DFT results

crystal; symmetry; theory; result; lab value
Al1 Ga2 Mg2; I4/mmm, #139; r2SCAN; "density 3.86 g/cm³; energy above competing phases 129 meV/atom; cohesive energy 2.55 eV/atom; states at Fermi level 0.35 per eV per atom"; -
TiOI; Pmmn; r2SCAN+rVV10; "density 4.94 g/cm³; energy above competing phases 83 meV/atom; cohesive energy 5.22 eV/atom; states at Fermi level 0.38 per eV per atom"; -
Cu3 Fe5 O9; P31m, #157; r2SCAN; "density 5.41 g/cm³; energy above competing phases 102 meV/atom; cohesive energy 4.84 eV/atom"; -
Mo3 O10 Rb2; Pnma, #62; r2SCAN; "density 4.32 g/cm³; energy above competing phases 13 meV/atom; cohesive energy 5.32 eV/atom"; -
K5 Li15 O21 Si5; P1, #1; r2SCAN; "density 2.58 g/cm³; cohesive energy 4.81 eV/atom"; -
F1 Mo1 O3 Rb1; Cm, #8; LDA; density 4.47 g/cm³; -
Ca1 Fe2 O5 Sr1; Pmc21, #26; r2SCAN; "density 4.56 g/cm³; energy above competing phases 2 meV/atom; cohesive energy 5.45 eV/atom"; -
Cs4 I12 Sn3; Im-3m, #229; r2SCAN+rVV10; "density 4.69 g/cm³; energy above competing phases 45 meV/atom; cohesive energy 2.66 eV/atom; states at Fermi level 0.25 per eV per atom"; -
geikielite (MgTiO3); R-3; r2SCAN+rVV10; "density 3.93 g/cm³; energy above competing phases -29 meV/atom; cohesive energy 6.35 eV/atom"; density 3.91 g/cm³ (298 K)
TiTc2Ga; P4/mmm; r2SCAN; "density 8.93 g/cm³; cohesive energy 5.33 eV/atom; states at Fermi level 0.771 per eV per atom"; -
Fe1 O2 Rb1; Fd-3m, #227; r2SCAN+U; "density 3.78 g/cm³; energy above competing phases 90 meV/atom"; -
ZnB2O4; Pc; PBE; "density 4.15 g/cm³; energy above competing phases 55 meV/atom; cohesive energy 5.82 eV/atom"; ZnB2O4 (phase not stated): density 4.2 g/cm³ (single crystal)
Cd3Cr2O6; C2/m; r2SCAN+U; "density 6.55 g/cm³; energy above competing phases 85 meV/atom"; -
Na2TiTeO6; P21/c; r2SCAN; "density 4.84 g/cm³; energy above competing phases 18 meV/atom; cohesive energy 4.73 eV/atom"; -
S1 Te1 Ti1; P3m1, #156; r2SCAN+rVV10; "density 4.80 g/cm³; energy above competing phases 24 meV/atom; cohesive energy 4.66 eV/atom; states at Fermi level 0.31 per eV per atom"; -
Cs2SnI; I-4; r2SCAN+rVV10; "density 4.06 g/cm³; energy above competing phases 71 meV/atom; cohesive energy 2.67 eV/atom"; -